Q: What does r²SCAN with HSE06 band edges give for the Li_Hg defect in AlCuHg₂S₄ (space group I4̄, tetragonal) (site 2c at 0 0.5 0.25)?
A: The transition level above valence band (0/-1) is 0.05 eV and the transition level below conduction band (0/-1) is 1.29 eV.